trigonal SSeSn [P3m1, no. 156], two-dimensional (2D) nanosheet, 4-layer stack; LDA; cleavage energy: 0.18 J/m2